Formula & Symmetry & Method & Result \\
\hline
calcium cadmium oxide Ca₂CdO₃ & No. 71 & r2SCAN meta-GGA & a-axis lattice constant 3.244 Å; lattice parameter b 4.079 Å; cell length c 12.99 Å; mass density 4.647 g cm⁻³; mean NN distance 2.161 Å; mean nearest-neighbour (NN) distance of cadmium for a coordination number of 4 2.134 Å \\
gold tin phosphide AuSnP₂ & No. 12 & r2SCAN meta-GGA & formation energy -0.09 eV per atom \\